Calculated properties

Li3NbO4 [P2/c, #13], O vacancy, Wyckoff position 4g (0.26, 0.14, 0.02), chemical potential limit giving the lowest defect formation energy
functional: r²SCAN with HSE06 band edges
defect formation energy E^f for a mid-gap Fermi level: -0.23 eV

Bi2Cu(SeO3)4 [P21/c, #14]
functional: r²SCAN+U
distance to the convex hull: 0.0 meV atom⁻¹
ρ_calc: 5.56 g cm⁻³
formation energy per atom including spin-orbit coupling: -1.020 eV atom⁻¹